DFT results

triclinic MoN2F4 [P-1], -0.8% uniaxial strain along [100] by rVV10 => lowest q = 0 optical phonon frequency ν_opt (minus sign if imaginary) 29.72 cm⁻¹
1T-palladium ditelluride, +1% uniaxial strain along [11-20] by HSE06 => lowest q = 0 optical phonon frequency ν_opt (minus sign if imaginary) 58.89 cm⁻¹
trigonal RbHgScF6 [P312] by HSE06 => lowest q = 0 optical phonon frequency ν_opt (minus sign if imaginary) 52.84 cm⁻¹
monoclinic Ag2HgSiSe3Te [Cm], +0.75% biaxial strain in the (001) plane by PET-OMat-S (machine-learned potential) => lowest q = 0 optical phonon frequency ν_opt (minus sign if imaginary) 20.90 cm⁻¹
tetragonal AlBN2 [P-4m2], +1.5% biaxial strain in the (110) plane by PBEsol => lowest q = 0 optical phonon frequency ν_opt (minus sign if imaginary) 412.2 cm⁻¹, average κ_L at 300 K 101.1 W m-1 K-1, in-plane (⊥ c) lattice thermal conductivity at 300 K 106.9 W m-1 K-1, κ_l,avg (300 K, no isotope scattering) 103.5 W m-1 K-1
B2 rhodium aluminide, +1% biaxial strain in the (111) plane by HSE06 => lowest q = 0 optical phonon frequency ν_opt (minus sign if imaginary) 267.3 cm⁻¹
ScGe [Cmcm], -0.8% biaxial strain in the (001) plane by r²SCAN => lowest q = 0 optical phonon frequency ν_opt (minus sign if imaginary) 118.2 cm⁻¹
monoclinic Ba4Tl3InAs4 [Cm] by PET-OMat-S (machine-learned potential) => lowest q = 0 optical phonon frequency ν_opt (minus sign if imaginary) 39.43 cm⁻¹
ThSi2-type yttrium disilicide [I4_1/amd], +3% biaxial strain in the (110) plane, other dimensions held by PET-OMat-S (machine-learned potential) => lowest q = 0 optical phonon frequency ν_opt (minus sign if imaginary) 81.33 cm⁻¹
chalcopyrite MgSiAs2 [I-42d], +1.5% biaxial strain in the (001) plane by r²SCAN => lowest q = 0 optical phonon frequency ν_opt (minus sign if imaginary) 87.89 cm⁻¹
trigonal SrVAsO6 [P312] by PBEsol => lowest q = 0 optical phonon frequency ν_opt (minus sign if imaginary) -81.09 cm⁻¹
monoclinic TiGeO4 [P2_1/c] by r²SCAN => lowest q = 0 optical phonon frequency ν_opt (minus sign if imaginary) 87.10 cm⁻¹, average κ_L at 300 K 11.77 W m-1 K-1, κ_l,avg (300 K, no isotope scattering) 11.91 W m-1 K-1
tetragonal Ag2CdS4 [I4_1/a] by r²SCAN => lowest q = 0 optical phonon frequency ν_opt (minus sign if imaginary) 37.26 cm⁻¹
half-Heusler ScRhTe, +2.25% biaxial strain in the (001) plane, other dimensions held by r²SCAN => lowest q = 0 optical phonon frequency ν_opt (minus sign if imaginary) 149.0 cm⁻¹
high-temperature hexagonal barium aluminum oxide, +5.4% shear strain between [1-100] and [0001] by r²SCAN+D3(BJ)-ATM => lowest q = 0 optical phonon frequency ν_opt (minus sign if imaginary) 46.75 cm⁻¹, average high-frequency dielectric constant 2.857, mean long-wavelength refractive index 1.690; vs lab value: unstrained BaAl2O4 (P63): refractive index = 1.683 (at 589 nm)
orthorhombic Sc3AlN4 [Cmmm] by r²SCAN => lowest q = 0 optical phonon frequency ν_opt (minus sign if imaginary) 180.4 cm⁻¹, average κ_L at 300 K 13.61 W m-1 K-1, κ_l,avg (300 K, no isotope scattering) 13.61 W m-1 K-1
tetragonal AgCu2SbTe4 [I-42m], at 6 GPa by PET-OMat-S (machine-learned potential) => lowest q = 0 optical phonon frequency ν_opt (minus sign if imaginary) 14.53 cm⁻¹
monoclinic HfTiRuPtSb2 [Cc], +2.4% uniaxial strain along [010], other dimensions held by PBEsol => lowest q = 0 optical phonon frequency ν_opt (minus sign if imaginary) 88.84 cm⁻¹
YAl2GaN4 [Pm] by r²SCAN => lowest q = 0 optical phonon frequency ν_opt (minus sign if imaginary) 124.9 cm⁻¹
rhombohedral SrPdBr6 [R-3m] by PET-MAD-S 1.6 (machine-learned potential) => lowest q = 0 optical phonon frequency ν_opt (minus sign if imaginary) -28.87 cm⁻¹
rhombohedral Ga3Al2As4Sb [R3m] by PET-OMat-S+D3(BJ) (machine-learned potential) => lowest q = 0 optical phonon frequency ν_opt (minus sign if imaginary) 40.03 cm⁻¹, average κ_L at 300 K 19.13 W m-1 K-1, in-plane (⊥ c) lattice thermal conductivity at 300 K 21.51 W m-1 K-1, lattice thermal conductivity κ_L along c at 300 K 14.37 W m-1 K-1, κ_l,avg (300 K, no isotope scattering) 19.39 W m-1 K-1
orthorhombic NbRuN2 [Pmc2_1] by SevenNet-0 (machine-learned potential) => lowest q = 0 optical phonon frequency ν_opt (minus sign if imaginary) 62.00 cm⁻¹
orthorhombic Ru2Cu2Co [Immm], on the lattice of Ru2Rh2Co by PET-OMat-S (machine-learned potential) => lowest q = 0 optical phonon frequency ν_opt (minus sign if imaginary) 96.81 cm⁻¹
TaNiAgAl [F-43m] by MACE-MPA-0 (machine-learned potential) => lowest q = 0 optical phonon frequency ν_opt (minus sign if imaginary) 97.24 cm⁻¹
orthorhombic Sc5SbP4 [Immm] by MACE-MPA-0 (machine-learned potential) => lowest q = 0 optical phonon frequency ν_opt (minus sign if imaginary) 83.22 cm⁻¹
rhombohedral BaBi2ZrO6 [R-3] by MACE-MPA-0 (machine-learned potential) => lowest q = 0 optical phonon frequency ν_opt (minus sign if imaginary) 49.39 cm⁻¹
tetragonal V2Pt3Zn [P4/mmm], -1.5% uniaxial strain along [001] by PBEsol => lowest q = 0 optical phonon frequency ν_opt (minus sign if imaginary) 70.15 cm⁻¹
tetragonal Au3Pd2 [I4/mmm] by PBEsol => lowest q = 0 optical phonon frequency ν_opt (minus sign if imaginary) 61.60 cm⁻¹
orthorhombic GaB4As4Sb [Imm2] by PBEsol => lowest q = 0 optical phonon frequency ν_opt (minus sign if imaginary) 76.91 cm⁻¹
trigonal Ca3SrNb2O9 [P-3m1] by PBEsol => lowest q = 0 optical phonon frequency ν_opt (minus sign if imaginary) -231.7 cm⁻¹, average high-frequency dielectric constant 4.016, mean long-wavelength refractive index 2.004, birefringence (n_e − n_o) -0.186
wurtzite ZnS [P63mc] by r²SCAN => lowest q = 0 optical phonon frequency ν_opt (minus sign if imaginary) 71.76 cm⁻¹
tetragonal InGaB2N4 [I-42m] by r²SCAN => lowest q = 0 optical phonon frequency ν_opt (minus sign if imaginary) 209.9 cm⁻¹, average κ_L at 300 K 27.47 W m-1 K-1, in-plane (⊥ c) lattice thermal conductivity at 300 K 27.04 W m-1 K-1, lattice thermal conductivity κ_L along c at 300 K 28.32 W m-1 K-1, κ_l,avg (300 K, no isotope scattering) 27.80 W m-1 K-1